Crystal	Symmetry	Theory	Remark	Result
Ti3RePt2	P4/mmm	HSE06	-	unit cell volume (Z = 1) 91.85 Å³
Cd4ZnS4Te	I-4m2	PBEsol	-	unit cell volume 503.4 Å³; number of formula units Z 2
ZrCl4	P2/c	optB88-vdW	-	unit cell volume 273.7 Å³; number of formula units Z 2
Y2PtZn	P4/mmm	PET-OMat-S (machine-learned potential)	-	unit cell volume (4 atoms) 88.60 Å³
PbCaTa2O6	I-42m	PBE	-	unit cell volume (20 atoms) 263.6 Å³
Mo3CoB3	Cmcm	r2SCAN+rVV10	-	unit cell volume 283.6 Å³; number of atoms in the cell 28; volume per atom 10.13 Å³
SmCr4Cd8	I4/mmm	PBE	-	unit cell volume 539.2 Å³; number of formula units Z 2
MnS2	R-3m	rVV10	-	unit cell volume (hexagonal axes) 168.2 Å³; number of formula units Z 3; volume per atom 18.68 Å³
Ti8Si2CN3	Cm	PBEsol	-	unit cell volume (28 atoms) 335.6 Å³
Cd2Hg2S3Te	Pm	PBEsol	-	unit cell volume (8 atoms) 217.3 Å³
Ti2CSn	R-3m	PBEsol	-	unit cell volume (hexagonal axes) 176.8 Å³; number of atoms in the cell 12; volume per atom 14.73 Å³
LaAu2Bi	Fm-3m	r2SCAN+rVV10	-	unit cell volume (Z = 4) 389.6 Å³; volume per atom 24.35 Å³
Mg2Cu2AsP	P2_1/m	r2SCAN	-	unit cell volume 185.2 Å³; number of formula units Z 2
cubic Sr2Si	Fm-3m	r2SCAN	-	unit cell volume (12 atoms) 444.0 Å³
Rb2Pm2PaSe6	C2/m	r2SCAN+rVV10	-	unit cell volume (22 atoms) 752.0 Å³; volume per atom 34.18 Å³
HgLi2AcBi2	P-3m1	SevenNet-0 (machine-learned potential)	-	unit cell volume (Z = 1) 167.3 Å³; volume per atom 27.89 Å³
SrCaAu2	Amm2	r2SCAN	-	unit cell volume 219.0 Å³; number of formula units Z 2
MnTe	P6_3/mmc	MACE-MPA-0 (machine-learned potential)	-	unit cell volume (Z = 2) 95.67 Å³; volume per atom 23.92 Å³
VAl2F9	Cmcm	PBE+U	-	unit cell volume 661.4 Å³; number of atoms in the cell 48; volume per atom 13.78 Å³
LaRu3Si2	P6/mmm	PBEsol	-	unit cell volume (Z = 1) 97.94 Å³
Sr4ZnCdO6	C2/m	PBEsol	-	unit cell volume 368.6 Å³; number of formula units Z 2
Li2RbBiI6	Fm-3m	PBEsol	-	unit cell volume (Z = 4) 2070 Å³
Sc2CrIr9	P4/mmm	r2SCAN	-	unit cell volume (12 atoms) 176.4 Å³
Li8GeO6	Cm	r2SCAN	-	unit cell volume (Z = 2) 282.6 Å³
WHfMoO6	P312	LDA	doubtful	unit cell volume 98.72 Å³; number of formula units Z 1
H2AlBr5	P1	r2SCAN+D3(BJ)	-	unit cell volume 219.6 Å³; number of formula units Z 1
Cs2HgSe	Fm-3m	mBEEF	-	unit cell volume 690.8 Å³; number of atoms in the cell 16; volume per atom 43.18 Å³
Li2Mn3O7	P-1	r2SCAN+U	-	unit cell volume (Z = 2) 236.6 Å³; volume per atom 9.860 Å³
NbSi3CGe3	R3m	PET-OMat-S (machine-learned potential)	-	unit cell volume (hexagonal axes) 466.8 Å³; number of formula units Z 3
NaLi3PdH4	P-43m	r2SCAN	-	unit cell volume (Z = 1) 118.5 Å³; volume per atom 13.17 Å³
Al2SnGeO7	Cm	HSE06	-	unit cell volume (22 atoms) 253.3 Å³
BiSbS2F2	Pmn2_1	SCAN+rVV10	-	unit cell volume (Z = 2) 221.6 Å³; volume per atom 18.47 Å³